Computed values

compound, symmetry, functional, result
fluorite-type PtSn₂, Fm3̄m, r²SCAN, Pt 5d PDOS per atom integrated over occupied states 9.0; band center ε_5d − EF of occupied Pt states -4.15 eV; Sn 5s PDOS per atom integrated over occupied states 1.5; band center ε_5s − EF of occupied Sn states -7.70 eV; Sn 5p PDOS per atom integrated over occupied states 2.5; band center ε_5p − EF of occupied Sn states -4.15 eV
Ni₅Cu₄, I4/mmm, r²SCAN, Ni 3d PDOS per atom integrated over occupied states 8.9; band center ε_3d − EF of occupied Ni states -1.86 eV; Cu 3d PDOS per atom integrated over occupied states 9.8; band center ε_3d − EF of occupied Cu states -3.04 eV
VMn2Co5, I4/mmm, r²SCAN, V 3d PDOS per atom integrated over occupied states 4.0; band center ε_3d − EF of occupied V states -2.53 eV; Mn 3d PDOS per atom integrated over occupied states 5.7; band center ε_3d − EF of occupied Mn states -2.42 eV; Co 3d PDOS per atom integrated over occupied states 7.7; band center ε_3d − EF of occupied Co states -2.85 eV
La₂PtSn₂, C2/m, r²SCAN, La 5d PDOS per atom integrated over occupied states 2.1; band center ε_5d − EF of occupied La states -2.22 eV; La 4f PDOS per atom integrated over occupied states 0.2; band center ε_4f − EF of occupied La states -1.71 eV; Pt 5d PDOS per atom integrated over occupied states 9.0; band center ε_5d − EF of occupied Pt states -3.39 eV
As5Te7I, Cm, r²SCAN+rVV10, As 4s PDOS per atom integrated over occupied states 1.9; normalized first moment of the occupied As 4s projected density of states about the VBM -10.80 eV; As 4p PDOS per atom integrated over occupied states 3.0; Te 5s PDOS per atom integrated over occupied states 1.9; normalized first moment of the occupied Te 5s projected density of states about the VBM -11.08 eV; Te 5p PDOS per atom integrated over occupied states 4.1
La₃Cu₃Ga₂, Cmcm, r²SCAN, La 5d PDOS per atom integrated over occupied states 2.3; band center ε_5d − EF of occupied La states -1.90 eV; La 4f PDOS per atom integrated over occupied states 0.2; band center ε_4f − EF of occupied La states -1.41 eV; Cu 3d PDOS per atom integrated over occupied states 9.7; band center ε_3d − EF of occupied Cu states -3.09 eV
ScTiGe, P6̄2m, r²SCAN, Ge 4p PDOS per atom integrated over occupied states 3.4; band center ε_4p − EF of occupied Ge states -2.65 eV
UIr₃B₂, P6/mmm, r²SCAN, B 2p PDOS per atom integrated over occupied states 2.5; band center ε_2p − EF of occupied B states -5.14 eV